Computed values

HSE06 predicts that BaSr3Rh2H10 (space group Pmm2) has a density of 4.450 g/cm³, a mean distance to the nearest neighbour of 1.945 Å, a lattice constant a of 5.358 Å, a lattice constant b of 5.464 Å, a lattice constant c of 7.852 Å and a mean distance from Sr to its 10 nearest neighbours of 2.726 Å.
r2SCAN gives orthorhombic Mg₃In₃Sn₂ (space group Pmmm) a nearest neighbours (In–In) of 3.15 Å, a nearest neighbours (Mg–In) of 3.15 Å and a nearest neighbours (Mg–Sn) of 3.16 Å.
r2SCAN gives tetragonal ZnSn₄ (space group I4/mmm) a theoretical band gap with spin-orbit coupling of 0.00 eV.
r2SCAN+D4 predicts that trigonal Sc₂TaS₆ (space group P3̄1m) has a density of 4.02 g/cm³, an energy above competing phases of 113 meV/atom and a states at Fermi level of 0.39 per eV per atom.
Hartree-Fock predicts that tetragonal CuZn₂GaTe₄ (space group I4̄2m) (+1.6% biaxial strain in the (100) plane) has a lowest optical phonon at the zone centre (negative if imaginary) of 59.06 cm⁻¹.
r2SCAN+rVV10 predicts that a monoclinic Ca₃WO₆(010)/cubic KF(100) stack has a work of separation of 0.614 J/m², a shortest distance across of 2.25 Å and an interface dipole of 2.14 eV.
r2SCAN predicts that hexagonal HoCuGe (space group P6₃/mmc) has a resistivity times mean free path along worst axis of 81.6 ×10⁻¹⁶ Ω m².
r2SCAN+rVV10 predicts that Cs2UO2Cl4 (space group C2/m) has a field gradient Vzz (Cs) of 4.13 ×10²¹ V/m², a field gradient's asymmetry (Cs) of 0.33, a quadrupole coupling size (Cs) of 0.342 MHz, a highest NQR line (Cs) of 0.072 MHz, a field gradient Vzz (U) of 71.7 ×10²¹ V/m² and a field gradient's asymmetry (U) of 0.11.